Within r2SCAN, Reuss's bound at 300 K, BaCuSF [P4/nmm] is found to have a BR (300 K, r2SCAN) of 60.9 GPa.